Computed values

Within r²SCAN, tetragonal KOsO4 (I4_1/a, no. 88) is found to have a net magnetization of 0.00 μB/atom.
Within HSE12s, Rh4Pt6NiRu (P-1) is found to have a net magnetization of 1.04 μB/atom.